Calculated properties

When K2MgGeTe4 (#121) is calculated with PET-OMAD-S (machine-learned potential), the elastic constant C44 is 8.96 GPa, the Poisson's ratio (Hill average) is 0.262, the longitudinal speed of sound in a polycrystal is 2.740 km/s, the transverse speed of sound in a polycrystal is 1.557 km/s and the elastic Debye temperature is 162.4 K.
When the (10-1) double perovskite Nd2CoMnO6 surface (outermost layer O, subsurface O and O, from the bulk band edges) is calculated with HSE (remark: 4f levels left out), the surface ionization energy is 6.09 eV.
When UFe2Ge2 (I4/mmm) is calculated with r²SCAN, the plasma frequency is 3.76 eV, the rms Fermi velocity is 4.01 ×10⁵ m/s, the resistivity times mean free path is 16.2 ×10⁻¹⁶ Ω m², the lowest plasma frequency is 3.54 eV, the highest plasma frequency is 4.15 eV and the resistivity times mean free path along best axis is 13.4 ×10⁻¹⁶ Ω m².
We ran r²SCAN on RbKZnPb (#38) and found that its nearest neighbours (Zn–Pb) is 2.65 Å, its nearest neighbours (K–K) is 3.79 Å and its nearest neighbours (Rb–Rb) is 3.81 Å.
When MnFeNi6 (#123) is calculated with r²SCAN, the mean interband ε2 from 800 to 2500 nm is 24.
When MnCo2B (Immm) is calculated with r²SCAN, the formation energy is 0.00 eV/atom.
When SrCuCrS3 (#11) is calculated with r²SCAN, the elastic constant (C46) is -1.2 GPa.
We ran r2SCAN+U on CaV(CO3)2 (R-3) and found that its highest phonon frequency is 1553 cm-1, its highest longitudinal phonon frequency at gamma is 1553 cm-1, its mean phonon frequency is 562 cm-1, its Debye temperature of the mean phonon frequency is 1078 K, its widest phonon gap is 316 cm-1 and its zero point energy is 104.5 meV/atom.
When a dilute Si solute in Hf2Zr2N3 (C2/m) is calculated with r²SCAN, the heat of solution of Si is 1.18 eV, the heat of solution of Si at saturation is 3.35 eV and the change of volume by one atom of Si is 14.2 Å³.
We ran r2SCAN+rVV10 on NaI(110) [Fm-3m] deposited on Ag2ZnSnS4(110) [I-42m] and found that its work of separation is 0.51 J/m², its shortest distance across is 2.64 Å and its interface dipole is -0.96 eV.
We ran GGA-PBEsol on CsRbH2Se2 (#6) and found that its lowest optical phonon at the zone centre (negative if imaginary) is 19.36 cm⁻¹, its mean electronic relative permittivity is 3.198 and its long-wavelength refractive index (mean over directions) is 1.788.
We ran r²SCAN on La3Pd7Ag2 (#166) and found that its shear modulus is 29.3 GPa, its Young's modulus is 81.0 GPa, its Poisson ratio is 0.38, its density is 9.68 g/cm³, its hydrostatic bulk modulus is 115 GPa and its universal anisotropy index is 1.4.
We ran r2SCAN shifted to the HSE06 gap on Li2CaCeS4 (P2/m) and found that its refractive index at long wavelengths is 2.38, its electronic permittivity is 5.66, its refractive index at 589 nm is 2.63, its birefringence at long wavelengths is 0.180, its birefringence at 589 nm is 0.249 and its onset of direct absorption at 1 per μm is 2.44 eV.
When Rb2PdBrCl3 (#38) is calculated with r2SCAN+rVV10, the quadrupole coupling size (Br) is 296 MHz and the highest NQR line (Br) is 148 MHz.
We ran r²SCAN on LiGaCl3 (Pnma) and found that its formation energy is -1.58 eV/atom.
When MnTaVO6 (#163) is calculated with HSE, the sizes of the largest moments within atomic spheres (Mn) is 4.24 μB.